r2SCAN gives NaTe (P6_3/mmc) a unit-cell volume of 129.2 Å³, a number of atoms in the cell of 4 and a volume per atom of 32.29 Å³. r2SCAN gives NiAg2In4 (R-3m) a unit-cell volume (hexagonal axes, 21 atoms) of 456.1 Å³. r2SCAN predicts that Ta4GeSi (I422) has a unit-cell volume of 196.4 Å³ and a number of formula units Z of 2. PBEsol predicts that Ta2VFe3 (R-3m) has a unit-cell volume (hexagonal axes) of 232.1 Å³, a number of formula units Z of 3 and a volume per atom of 12.89 Å³. r2SCAN+rVV10 predicts that ScNiZn3Bi4 (Pm) has a unit-cell volume (Z = 8) of 1640 Å³ and a volume per atom of 22.78 Å³. r2SCAN predicts that Mn3AsS2 (Immm) has a unit-cell volume (Z = 2) of 210.4 Å³. rVV10 predicts that TlSnGaF6 (P3) has a unit-cell volume of 146.7 Å³ and a number of atoms in the cell of 9. HSE06+D3 gives CsAs4O6F (C2) a unit-cell volume of 478.1 Å³ and a number of formula units Z of 2. r2SCAN+rVV10 predicts that Rb2Mn3S4 (Ibam) has a unit-cell volume of 864.7 Å³ and a number of atoms in the cell of 36. r2SCAN predicts that V2Co (I4/mmm) has a unit-cell volume (Z = 2) of 74.52 Å³. PBEsol gives NaSr2AsO (P4/mmm) a unit-cell volume of 110.9 Å³ and a number of atoms in the cell of 5. r2SCAN predicts that K6B2As3P (P1) has a unit-cell volume (12 atoms) of 366.5 Å³ and a volume per atom of 30.54 Å³. PET-OMat-S (machine-learned potential) predicts that BeCd3S2Te2 (R3m) has a unit-cell volume (hexagonal axes, 24 atoms) of 663.1 Å³ and a volume per atom of 27.63 Å³. LAK predicts that RhSbTe (Pmn2_1) has a unit-cell volume (Z = 2) of 147.2 Å³. PBE gives CsZr2N3 (I4/mmm) a unit-cell volume (Z = 2) of 200.3 Å³. HSEsol predicts that RbTaS3 (P6_3mc) has a unit-cell volume of 258.9 Å³ and a number of atoms in the cell of 10. HSE06+D3 gives chromous chloride (Pnnm) (remark: D3 may have made this false) a unit-cell volume of 130.9 Å³, a number of atoms in the cell of 6 and a volume per atom of 21.81 Å³. GFN1-xTB (tight binding) gives WMoS4 (Pmmn) (remark: doubtful: it relaxed to a cell whose proportions differ from the given one's by over 8%) a unit-cell volume of 207.9 Å³ and a number of atoms in the cell of 12. r2SCAN+rVV10 gives TaNi5TeSe (Cmmm) a unit-cell volume of 501.1 Å³ and a number of formula units Z of 4. PBEsol predicts that Cd3Pb4S3Se4 (R3m) has a unit-cell volume (hexagonal axes) of 1027 Å³ and a number of atoms in the cell of 42. EAM (force field) predicts that TaTi3Mo2 (P4/mmm) has a unit-cell volume (6 atoms) of 101.5 Å³. r2SCAN+rVV10 gives Hg4CdSe5 (I-4m2) a unit-cell volume of 578.0 Å³ and a number of formula units Z of 2. PBE predicts that Sn3C2Ge (P3m1) has a unit-cell volume (6 atoms) of 122.6 Å³ and a volume per atom of 20.43 Å³. r2SCAN predicts that CaScCu2 (P4/mmm) has a unit-cell volume (4 atoms) of 77.68 Å³ and a volume per atom of 19.42 Å³. LDA gives α-quartz silicon dioxide (P3_221) a unit-cell volume of 109.8 Å³, a number of formula units Z of 3 and a volume per atom of 12.20 Å³. MACE-MPA-0 (machine-learned potential) predicts that PbCuPt2O6 (Cmmm) has a unit-cell volume of 253.6 Å³ and a number of formula units Z of 2. SevenNet-0 (machine-learned potential) gives CsCuO2 (Cmcm) a unit-cell volume (16 atoms) of 365.7 Å³. PET-MAD-S 1.6 (machine-learned potential) gives Mg2NF (Fd-3m) a unit-cell volume (64 atoms) of 698.8 Å³ and a volume per atom of 10.92 Å³. LAK predicts that Ca4HgO5 (I4/m) has a unit-cell volume of 287.1 Å³ and a number of formula units Z of 2. PBEsol predicts that V2Sn (I4/mmm) has a unit-cell volume of 92.29 Å³, a number of atoms in the cell of 6 and a volume per atom of 15.38 Å³. PET-OMat-S (machine-learned potential) gives ScInN2 (R-3m) a unit-cell volume (hexagonal axes) of 147.4 Å³ and a number of formula units Z of 3. r2SCAN+rVV10 predicts that BiAsSe (Pnma) has a unit-cell volume (12 atoms) of 317.0 Å³.